Calculated properties

IrAsS [Pca2_1], T/K = 300 / DFT-r2SCAN / κL,a: 35 W/mK / LTC along the b-axis: 33 W/mK / lattice thermal conductivity along the c axis: 36 W/mK
CsInSb [C2/m] / r2SCAN+rVV10 / single-crystal elastic constant C44: 16.3 GPa / single-crystal elastic constant C55: 15.1 GPa / single-crystal elastic constant C66: 15.7 GPa / single-crystal elastic constant C15: -8.3 GPa / single-crystal elastic constant C25: 3.4 GPa / single-crystal elastic constant C35: -2.0 GPa